r²SCAN+rVV10 gives CuPd (110) in contact with TaN-terminated tungsten carbide-type TaN (10−11) a W_sep of 3.20 J/m2, a work of adhesion (capped at twice the metal surface energy) of 3.20 J/m2, a contact angle of 50 ° and an interfacial separation of 2.12 Å.

DFT (r2SCAN) gives tetragonal HfOS (P4/nmm) an elastic constant C11 of 311 GPa, an elastic constant C12 of 142 GPa, an elastic constant C13 of 123 GPa, an elastic constant C33 of 289 GPa, an elastic constant C44 of 103 GPa and an elastic constant C66 of 115 GPa.